ordered Al$_{0.5}$Ga$_{0.5}$Se in Cm, no. 8 by r²SCAN+D3(BJ) => cell volume V (24 atoms) 599.5 Å³
Bi1 La3 Se3 in R3c, no. 161 by r²SCAN+rVV10 => cell volume (hexagonal axes, Z = 6) 1195 Å³
Au4 Hf1 Mg2 Sc1 Sr2 in C222, no. 21 by PBEsol => cell volume 473.9 Å³, number of formula units Z 2
Cl5 Li1 Yb2 in C2/c, no. 15 by r2SCAN => unit cell volume (Z = 4) 697.0 Å³
Hg1 Lu1 Mg1 Y1 in F$\bar{4}$3m, no. 216 by r2SCAN => cell volume V (16 atoms) 403.2 Å³, volume per atom 25.20 Å³
Ru2CoSn in Pm-3m by PBEsol => unit-cell volume 227.7 Å³, number of formula units Z 4
C5 Ge1 Pb4 in R3m, no. 160 by LDA => unit cell volume (hexagonal axes, 30 atoms) 470.7 Å³
Co1 In4 Mn3 in P4/mmm, no. 123 by PBEsol => unit cell volume 127.7 Å³, number of atoms in the cell 8, volume per atom 15.97 Å³
Na2ZnCl2F2 in I4/mmm by r²SCAN+rVV10 => unit-cell volume (14 atoms) 230.6 Å³
Pd5 Sc1 Zr4 in P4/mmm, no. 123 by r2SCAN => volume of the unit cell (Z = 1) 184.2 Å³
YGa2Al3N6 in Cm by PBEsol => unit cell volume 282.1 Å³, number of formula units Z 2, volume per atom 11.75 Å³
Br6 Np1 Rb3 in P2$_{1}$/c, no. 14 by r²SCAN+U => cell volume 819.4 Å³, number of formula units Z 2
ordered Si$_{0.125}$Ge$_{0.875}$ in Pmm2, no. 25 by SevenNet-l3i5 (machine-learned potential) => volume of the conventional unit cell 186.3 Å³, number of atoms in the cell 8
C1 Hf1 Nb1 Sb1 in P6$_{3}$mc, no. 186 by HSE06 => unit cell volume 131.6 Å³, number of atoms in the cell 8
rock salt EuS by r2SCAN => conventional cell volume (8 atoms) 200.2 Å³
Cd1 Nb1 Pt2 in P4/mmm, no. 123 by SCAN+rVV10 => conventional cell volume (Z = 1) 64.64 Å³